With r2SCAN + SOC, we obtain for vacancy-ordered double perovskite cesium platinum iodide (remark: The undoped crystal's own electrons and holes change the coefficient by 10 μV/K or more up to 10¹⁹ per cm³ at 600 K and up to 10²⁰ at 900 K, and the second set's often at heavier doping and lower temperature too. Those values, of which some even have their sign reversed, hang on the gap, and on giving electrons and holes the same relaxation time. r2SCAN usually makes a gap too narrow. HSE06 gives these bands a gap of 1.04 eV) a thermoelectric power of the undoped crystal at 300 K with density-of-states scattering of -742 μV K⁻¹, a thermoelectric power of the undoped crystal at 600 K with density-of-states scattering of -431 μV K⁻¹ and a thermoelectric power of the undoped crystal at 900 K with density-of-states scattering of -312 μV K⁻¹.
With r2SCAN + SOC, we obtain for Ca2GeS3 (space group Immm) a thermoelectric power of the undoped crystal at 900 K with density-of-states scattering of -771 μV K⁻¹.
With HSE06 + SOC, we obtain for PbSe (lead selenide) (space group Cmcm) a thermoelectric power of the undoped crystal at 600 K with density-of-states scattering of 14 μV K⁻¹ and a thermoelectric power of the undoped crystal at 900 K with density-of-states scattering of -1 μV K⁻¹.
Calculations on LaOSe (space group Cmce) with HSE06 + SOC yield a thermoelectric power of the undoped crystal at 900 K with density-of-states scattering of 587 μV K⁻¹.
Calculations on HgAg2SiSe2S2 (space group Fmm2) with HSE06 + SOC yield a thermoelectric power of the undoped crystal at 600 K with density-of-states scattering of -900 μV K⁻¹ and a thermoelectric power of the undoped crystal at 900 K with density-of-states scattering of -599 μV K⁻¹.
Calculations on NaTlO2 (space group R-3m) with r2SCAN + SOC (remark: The undoped crystal's own electrons and holes change the coefficient by 10 μV/K or more up to 10¹⁹ per cm³ at 900 K, and the second set's often at heavier doping and lower temperature too. Those values hang on the gap, and on giving electrons and holes the same relaxation time. r2SCAN usually makes a gap too narrow. HSE06 gives these bands a gap of 1.80 eV) yield a thermoelectric power of the undoped crystal at 600 K with density-of-states scattering of -814 μV K⁻¹ and a thermoelectric power of the undoped crystal at 900 K with density-of-states scattering of -517 μV K⁻¹.
Calculations on Sr3As4 (space group Fdd2) with r2SCAN + SOC (remark: The undoped crystal's own electrons and holes change the coefficient by 10 μV/K or more up to 10¹⁸ per cm³ at 600 K and up to 10¹⁹ at 900 K, and the second set's often at heavier doping and lower temperature too. Those values, of which some even have their sign reversed, hang on the gap, and on giving electrons and holes the same relaxation time. r2SCAN usually makes a gap too narrow. HSE06 gives these bands a gap of 1.12 eV) yield a thermoelectric power of the undoped crystal at 600 K with density-of-states scattering of -652 μV K⁻¹ and a thermoelectric power of the undoped crystal at 900 K with density-of-states scattering of -443 μV K⁻¹.
With r2SCAN + SOC, we obtain for ScSeS (space group C2/m) (remark: The undoped crystal's own electrons and holes change the coefficient by 10 μV/K or more up to 10¹⁹ per cm³ at 600 K and up to 10²⁰ at 900 K, and the second set's often at heavier doping and lower temperature too. Those values hang on the gap, and on giving electrons and holes the same relaxation time. r2SCAN usually makes a gap too narrow. HSE06 gives these bands a gap of 0.89 eV) a thermoelectric power of the undoped crystal at 300 K with density-of-states scattering of 99 μV K⁻¹, a thermoelectric power of the undoped crystal at 600 K with density-of-states scattering of -95 μV K⁻¹ and a thermoelectric power of the undoped crystal at 900 K with density-of-states scattering of -121 μV K⁻¹.
With r2SCAN + SOC, we obtain for rock-salt lead telluride (space group Fm-3m) (remark: The undoped crystal's own electrons and holes change the coefficient by 10 μV/K or more up to 10¹⁸ per cm³ at 300 K, up to 10¹⁹ at 600 K and up to 10²⁰ at 900 K, and the second set's often at heavier doping and lower temperature too. Those values hang on the gap, and on giving electrons and holes the same relaxation time. r2SCAN usually makes a gap too narrow. HSE06 gives these bands a gap of 0.19 eV) a thermoelectric power of the undoped crystal at 300 K with density-of-states scattering of -83 μV K⁻¹, a thermoelectric power of the undoped crystal at 600 K with density-of-states scattering of -87 μV K⁻¹ and a thermoelectric power of the undoped crystal at 900 K with density-of-states scattering of -71 μV K⁻¹.
With HSE06 + SOC, we obtain for PdBr2 (palladium bromide) (space group C2/c) a thermoelectric power of the undoped crystal at 900 K with density-of-states scattering of -653 μV K⁻¹.
Calculations on RuNdAsO (space group P4/nmm) with r2SCAN + SOC (remark: The undoped crystal's own electrons and holes change the coefficient by 10 μV/K or more up to 10²¹ per cm³ at 300 K, up to 10²¹ at 600 K and up to 10²¹ at 900 K, and the second set's often at heavier doping and lower temperature too. Those values hang on the overlap, and on giving electrons and holes the same relaxation time. r2SCAN can close a real gap. In the DFT code and without spin-orbit coupling, HSE06 gives these bands no gap) yield a thermoelectric power of the undoped crystal at 300 K with density-of-states scattering of -7 μV K⁻¹, a thermoelectric power of the undoped crystal at 600 K with density-of-states scattering of -20 μV K⁻¹ and a thermoelectric power of the undoped crystal at 900 K with density-of-states scattering of -29 μV K⁻¹.
With HSE06 + SOC, we obtain for CaRu2As2 (space group I4/mmm) a thermoelectric power of the undoped crystal at 300 K with density-of-states scattering of -2 μV K⁻¹, a thermoelectric power of the undoped crystal at 600 K with density-of-states scattering of -4 μV K⁻¹ and a thermoelectric power of the undoped crystal at 900 K with density-of-states scattering of -7 μV K⁻¹.
Calculations on Be2Si2As3P (space group C2) with r2SCAN + SOC yield a thermoelectric power of the undoped crystal at 600 K with density-of-states scattering of -100 μV K⁻¹ and a thermoelectric power of the undoped crystal at 900 K with density-of-states scattering of -74 μV K⁻¹.